compound & space group & system & functional & remark & result \\
\hline
I4/mmm Ba2ZrS4(001) on I23 Bi12GeO20(100) & - & - & r²SCAN+rVV10 with HSE06 band edges & - & band offset VBM(film) − VBM(substrate) 0.95 eV \\
monoclinic O₃RhY & C2/c, monoclinic & - & r²SCAN & - & principal component of the electric field gradient at the yttrium site 9.07 ×10²¹ V/m²; EFG asymmetry parameter η at the Y site 0.65 \\
orthorhombic Hf₂Ir₃Pt₃ & Pmmm, orthorhombic & - & r²SCAN & - & imaginary dielectric function ε2 (interband only) at 0.5 eV 23; imaginary dielectric function ε2 (interband only) at 0.75 eV 23; imaginary dielectric function ε2 (interband only) at 1 eV 28; imaginary dielectric function ε2 (interband only) at 1.25 eV 26; imaginary dielectric function ε2 (interband only) at 1.5 eV 24; imaginary dielectric function ε2 (interband only) at 2 eV 20 \\
hexagonal AlLa₃S₇Zn & P6₃, hexagonal & lithium incorporated on the zinc sublattice, in the growth that favours it most & r²SCAN with HSE06 band edges & further charges may be stable & charge-state +1 formation energy (EF at the VB maximum) 0.78 eV; charge-state -1 formation energy (EF at the VB maximum) 1.61 eV \\
trigonal CNSiTi₃ & P3̄m1, trigonal & - & r²SCAN & - & ωp 3.23 eV; root-mean-square Fermi velocity 4.30 ×10⁵ m/s; interconnect figure of merit ρλ 22.7 ×10⁻¹⁶ Ω m²; minimum unscreened plasma frequency 2.58 eV; Drude plasma energy (maximum over directions) 3.51 eV; product of resistivity and electron mean free path along the most favourable axis 18.5 ×10⁻¹⁶ Ω m² \\
CaFe2(CO3)4 & P-1 & - & r²SCAN+U & - & max. atomic moment 4.03 μ_B; magnetic polarization J 0.00 T; lowest energy among non-FM spin configurations, referenced to FM -11.2 meV per magnetic atom \\
tetragonal Np₄S₁₀U & I4/m, tetragonal & - & r²SCAN & - & energy above the convex hull 21 meV/atom; cohesive energy 5.35 eV/atom; density 7.30 g/cc; formation energy with SOC -1.830 eV/atom \\
monoclinic Ni₂Pd₈Zn & C2/m, monoclinic & - & r²SCAN with spin–orbit coupling & - & total spin magnetisation (μ₀M_spin) 0.29 T \\
MgZr2In2 & P4/mbm & - & r²SCAN & - & calculated band gap 0.00 eV \\
orthorhombic CaIr₂Zn₅ & Immm, orthorhombic & - & r²SCAN & - & iridium 5d occupation number per atom 8.7; normalized first moment of the occupied Ir 5d projected density of states about EF -2.41 eV; zinc 3d occupation number per atom 10; normalized first moment of the occupied Zn 3d projected density of states about EF -7.23 eV \\
monoclinic CaCdCsI₅ & C2/c, monoclinic & - & r²SCAN+rVV10 & - & ΔHf -1.38 eV/atom \\
RuRhZnSn & F-43m & - & PBEsol+DMFT & - & highest long-lived on-site d-electron moment in the paramagnetic (PM) phase 0.060 μ_B; largest instantaneous d-shell magnetic moment 1.399 μ_B; QP mass enhancement 1.158 \\